DFT results

With r2SCAN+rVV10, we obtain for a film of P-3m1 Ta2C (0001) on I-4 BPO4 (100) (remark: this method failed a lab check: work of separation) a work of separation of 1.04 J/m^2.
Calculations on a film of P-6m2 InSe (0001) on R3m MoS2 (0001) with r2SCAN+rVV10 yield a work of separation of 0.24 J/m^2, a shortest interatomic distance across the interface of 3.47 Å and a potential step due to the interface dipole of 0.05 eV.
Calculations on Al (001) in contact with B-terminated aluminium diboride-structured HfB2 (0001) with r2SCAN+rVV10 yield a work of separation of 3.54 J/m^2, a min(W_sep, 2γ_metal) of 2.39 J/m^2, a contact angle of 0 ° and a film–substrate separation of 1.82 Å.
With r2SCAN+rVV10, we obtain for Pd (111) in contact with X2 oxyorthosilicate-structured Y2SiO5 (001) (remark: this method failed a lab check: a work of adhesion's change between two substrates) a work of separation of 1.15 J/m^2, a min(W_sep, 2γ_metal) of 1.15 J/m^2 and a contact angle of 113 °.
Calculations on a film of R3m BaTiO3 (11-20) on Fm-3m CdO (100) with r2SCAN+rVV10 yield a work of separation of 1.09 J/m^2 and a shortest interatomic distance across the interface of 1.81 Å.
Calculations on a film of F-43m CdTe (100) on P4/nmm ThOTe (001) with r2SCAN+rVV10 yield a work of separation of 0.232 J/m^2, a shortest interatomic distance across the interface of 3.30 Å and a potential step due to the interface dipole of 0.411 eV.
Calculations on a film of Pm-3m TiRu (110) on Pm-3n Nb3Sn (110) with r2SCAN+rVV10 yield a work of separation of 4.74 J/m^2, a shortest interatomic distance across the interface of 2.51 Å and a work function difference (TiRu minus Nb3Sn) of 0.884 eV.
Calculations on a film of I4/mmm Ba4Sb2O (101) on P-42_1m BaTe3 (101), coincidence cell 2 with r2SCAN+rVV10 yield a work of separation of 0.934 J/m^2, a shortest interatomic distance across the interface of 2.85 Å and a potential step due to the interface dipole of -1.55 eV.
With r2SCAN+rVV10, we obtain for Ni(001) on TiSi(210) (FeB structure) (remark: this method failed its lab check) a work of separation of 4.51 J/m^2, a min(W_sep, 2γ_metal) of 4.51 J/m^2 and a contact angle of 57 °.
With r2SCAN+rVV10, we obtain for a film of I4/mmm La2O2Te (103) on F-43m DyNiSb (110) a work of separation of 0.982 J/m^2, a shortest interatomic distance across the interface of 2.21 Å and a potential step due to the interface dipole of -0.558 eV.
Calculations on a film of Pca2_1 HfO2 (100) on I-42m Cu2ZnGeS4 (001) with r2SCAN+rVV10 yield a work of separation of 0.98 J/m^2, a shortest interatomic distance across the interface of 2.03 Å and a potential step due to the interface dipole of -0.21 eV.
Calculations on Au (111) in contact with paratellurite-structured TeO2 (101) with r2SCAN+rVV10 (remark: this method failed a lab check: a work of adhesion's change between two substrates) yield a work of separation of 0.540 J/m^2, a min(W_sep, 2γ_metal) of 0.540 J/m^2 and a contact angle of 124 °.
With r2SCAN+rVV10, we obtain for a film of P6_3/mmc Zr (10-11) on I4/mcm SrS2 (001), coincidence cell 3 (remark: this method failed a lab check: work of separation) a work of separation of 3.49 J/m^2.
Calculations on a film of I4_1/amd Zr9S2 (001) on I4/mcm RbN3 (001) with r2SCAN+rVV10 (remark: this method failed a lab check: work of separation) yield a work of separation of 2.20 J/m^2.
Calculations on a film of P-3m1 Mg3Nb6O11 (10-10) on Cmce FeSi2 (110) with r2SCAN+rVV10 yield a work of separation of 2.17 J/m^2, a shortest interatomic distance across the interface of 1.74 Å and a potential step due to the interface dipole of -1.21 eV.
With r2SCAN+rVV10, we obtain for F-43m BeTe(110) on P31c Si3N4(10-10) a work of separation of 1.73 J/m^2, a shortest interatomic distance across the interface of 1.59 Å and a potential step due to the interface dipole of 1.90 eV.